* Sr3CaAl2Ir2SbAsO6 (No. 99): r2SCAN conventional cell volume 242.7 Å³, number of atoms in the cell 16
* Li2AgSb (No. 225): PET-MAD-S 1.6 (machine-learned potential) unit cell volume 281.4 Å³, number of atoms in the cell 16
* BaFe2O4 (No. 190): r2SCAN+U unit cell volume (Z = 2) 228.1 Å³, volume per atom 16.29 Å³
* BaZrO3 (No. 140): HSE06 volume of the unit cell (Z = 4) 294.6 Å³, volume per atom 14.73 Å³
* hcp V: EAM (force field) (remark: doubtful: it relaxed to a cell whose proportions differ from the given one's by over 8%) unit cell volume (2 atoms) 30.74 Å³
* Cd5S4Se (No. 160): PBE cell volume (hexagonal axes) 804.3 Å³, number of formula units Z 3
* NdGa2Sb (P4/mmm): PBEsol unit cell volume (4 atoms) 86.46 Å³
* MgGaAlS3Se (No. 8): r2SCAN unit cell volume 640.5 Å³, number of atoms in the cell 28
* InYAuAg (No. 216): r2SCAN unit cell volume 335.1 Å³, number of atoms in the cell 16
* TaWS2Se2 (No. 187): PBE+D3(BJ) unit cell volume 115.6 Å³, number of atoms in the cell 6
* Ti2VPd (P42/mmc): HSE06 unit cell volume (Z = 2) 120.2 Å³, volume per atom 15.03 Å³
* LiInO2 (No. 166): r2SCAN+U volume of the conventional unit cell (hexagonal axes, Z = 3) 130.7 Å³
* NbWSi4 (No. 12): PBEsol cell volume V 167.1 Å³, number of atoms in the cell 12
* InZrTaN4 (No. 12): r2SCAN unit cell volume 1110 Å³, number of atoms in the cell 84, volume per atom 13.21 Å³
* Y4Ni16B3C (No. 187): PBE unit cell volume (24 atoms) 295.9 Å³
* C4H12Br6O4Ta2 (No. 2): r2SCAN+D3(BJ) cell volume (28 atoms) 410.9 Å³
* In4N3As (No. 8): PET-OMAD-S (machine-learned potential) volume of the unit cell 292.1 Å³, number of formula units Z 2, volume per atom 18.26 Å³
* NbZnCd2 (No. 123): PET-OMat-S (machine-learned potential) unit cell volume 74.50 Å³, number of atoms in the cell 4, volume per atom 18.63 Å³
* perovskite CaMoO3: r2SCAN unit cell volume 236.6 Å³, number of atoms in the cell 20
* wurtzite BAs: r2SCAN unit cell volume 54.69 Å³, number of atoms in the cell 4
* Fe3CoRh2 (No. 65): r2SCAN unit cell volume (Z = 4) 306.7 Å³
* CsBeIrF6 (P21/m): r2SCAN unit-cell volume 298.8 Å³, number of atoms in the cell 18
* H4MgCdO4 (No. 12): PBE+D3(BJ) volume of the conventional unit cell 179.2 Å³, number of formula units Z 2, volume per atom 8.959 Å³
* Ag2HfGeO5 (No. 19): r2SCAN unit cell volume 476.6 Å³, number of atoms in the cell 36